Calculated properties

Q: What does HSE06 give for C6 Ta5 Ti1 (P-3m1)?
A: The DOS near E_F (about ±0.4 eV) is 0.250 states/eV per atom.

Task: estimate the r2SCAN result for a (11-20)-oriented Ag1 F6 Ir1 surface (R-3) (top layer F, then F, from the bulk band edges).
Answer: VBM depth below vacuum 7.5 eV

Q: What does r2SCAN give for LaZrF7 (P21)?
A: The NLO coefficient d_powder is 0.07 pm/V, the d_max for E(2ω) ∥ E(ω) is 0.12 pm/V and the Miller's rule coefficient Δ is 0.038 pm/V.

Q: What does r2SCAN+SOC give for a neutral Sr-on-Ti antisite in Sr3TaTi2O9 (P-3m1) (45-atom cell, from the pure elements) (remark: doubtful: it includes the strain energy of another functional's geometry)?
A: The formation enthalpy is 3.8 eV.